DFT (r2SCAN) run on Rb4MgH6 (P4/mnc) finished: hole effective mass mh* in the (001) plane = 37 m₀, hole effective mass along [001] = 2.6 m₀
r²SCAN+rVV10 run on Mg2Cd2Te3Se (Cm) finished: mass density = 4.75 g/cm3, energy relative to competing phases = 36 meV/atom, crystal binding energy relative to isolated atoms = 2.91 eV/atom
r²SCAN+rVV10 run on CrLiCsTe3 (P2_1/m) finished: dNN(Li–Te) = 2.68 Å, dNN(Cr–Te) = 2.73 Å, dNN(Cs–Te) = 3.76 Å
DFT (r2SCAN) run on TaP2O7 (P2_1) finished: magnetization = 0.083 T
r²SCAN+rVV10 run on C8H12Ag2FeN4O2S2 (P2_1/c) finished: S 3p PDOS per atom integrated over occupied states = 2.7, centre of gravity of the occupied S 3p states with respect to the top of the valence band = -5.86 eV
r²SCAN+rVV10 run on (20-3)-oriented RuN3F2 surface (C2/m) finished: surface energy σ = 0.12 J/m²
DFT (r2SCAN) run on Ni2Hf2Sb (P4/mbm) finished: lightness (L*) = 78, CIELAB red-green coordinate a* = 1, CIE 1976 b* coordinate = 6, chroma in the CIE L*a*b* colour space = 6
DFT (r2SCAN) run on In2Pd4Ba3 (C2/m) finished: absorptive part of the interband relative permittivity at 0.5 eV = 80, absorptive part of the interband relative permittivity at 0.75 eV = 39, absorptive part of the interband relative permittivity at 1 eV = 28, absorptive part of the interband relative permittivity at 1.25 eV = 20, absorptive part of the interband relative permittivity at 1.5 eV = 13, absorptive part of the interband relative permittivity at 2 eV = 9.6